Task: estimate the r2SCAN+rVV10 result for 4H SiC (10-10) covered by fcc Cu (111) (remark: this method failed a lab check: work of separation).
Answer: work of separation (WoS) 2.93 J m-2

Q: What does r2SCAN+rVV10 give for C9H3N3 (C2/c, monoclinic)?
A: The hull distance is 699 meV atom⁻¹, the energy of cohesion is 5.47 eV/atom and the volumetric mass density is 1.33 g cm⁻³.

Task: estimate the DFT (r2SCAN) result for Cu1 Mg3 Pd4 (R-3m, rhombohedral).
Answer: real dielectric function ε1(633 nm) -8.6 and imaginary part of the dielectric function at 633 nm 13

Q: What does LC-ωPBE give for Cs3 I1 O1 (Pm-3m, cubic)?
A: The calculated band gap Eg is 6.56 eV.

Q: What does the study of a defect in DD-RSH-CAM (with r2SCAN's lattice and size correction) give for Ag replacing Mg in magnesium oxide?
A: The donor level below the CBM (DD-RSH-CAM) is 5.91 eV, the EA − E_VBM of the defect (DD-RSH-CAM) is 3.79 eV and the deepest defect level from the nearest band edge (DD-RSH-CAM) is 3.79 eV.

Task: estimate the r2SCAN+rVV10 result for Br6 Na1 Sr2 Tl1 (R3, rhombohedral).
Answer: electron effective mass 0.98 m_0

Task: estimate the DFT (r2SCAN) result for KYbS2 (R-3m).
Answer: highest spin moment in any atom-centred sphere 0.77 μB

Task: estimate the r2SCAN with HSE06 band edges result for a Bi interstitial in Bi2 O7 Sr2 (Imma, orthorhombic) (remark: further charges may be stable).
Answer: full width at half maximum of the emission band at 300 K for electron capture at charge +5 0.34 eV

Q: What does DFT (r2SCAN) give for HfIr3 in contact with AlSb (001)?
A: The specific interfacial energy is 0.83 J m-2.

Task: estimate the r2SCAN shifted to the HSE06 gap result for S6 Sc1 Y3 (Pnnm, orthorhombic).
Answer: RI at 589 nm (along a) 2.87, refractive index at 589 nm for light polarized along b 2.91 and refractive index n in the crystallographic c direction at λ = 589 nm 2.86

Task: estimate the DFT (r2SCAN) result for MgNiRh2B (P4/mmm).
Answer: shear modulus 96.3 GPa, elastic modulus 246 GPa, Poisson's ratio ν 0.28, volumetric mass density 7.82 g cm⁻³, bulk modulus 183 GPa and universal anisotropic index 0.75

Task: estimate the r2SCAN+rVV10 result for Ce1 Cs1 S4 V1 (P2_1/m, monoclinic).
Answer: Ce local moment 0.98 μB and V local moment 0.85 μB

Task: estimate the r2SCAN + spin-orbit coupling result for LaMgSn2 (I-42m) (remark: The undoped crystal's own electrons and holes change the coefficient by 10 μV/K or more up to 10²¹ per cm³ at 300 K, up to 10²¹ at 600 K and up to 10²¹ at 900 K, and the second set's often at heavier doping and lower temperature too. Those values hang on the overlap, and on giving electrons and holes the same relaxation time. r2SCAN can close a real gap. HSE06 gives these bands no gap).
Answer: a-axis Seebeck coefficient αa (undoped, T = 300 K) 5 uV/K, a-axis Seebeck coefficient αa (undoped, T = 600 K) 12 uV/K, a-axis Seebeck coefficient αa (undoped, T = 900 K) 22 uV/K, Seebeck coefficient Sc of the undoped material at 300 K 0 uV/K, Seebeck coefficient Sc of the undoped material at 600 K -3 uV/K and Seebeck coefficient Sc of the undoped material at 900 K 0 uV/K

Task: estimate the r2SCAN+rVV10 result for Li3Pb2USe6 (C2/m).
Answer: electron effective mass 13.00 m_0

Q: What does r2SCAN+rVV10 give for Rh6Sn6SbS5 (P1) (far pair) (remark: doubtful)?
A: The pairwise interaction energy ΔE_int (positive = repulsive) is -0.175 eV.

Task: estimate the DFT (r2SCAN) result for C14 Laves phase ThTc2.
Answer: unscreened plasma energy ħω_pl 3.8 eV, vF,rms 0.38 ×10⁶ m/s, ħω_ln 8.6 meV, α²F(ω)/ω-weighted RMS phonon energy 13 meV, product λ⟨ω²⟩ of electron-phonon coupling strength and mean-square phonon energy 130 meV² and λ-weighted median phonon energy 9.3 meV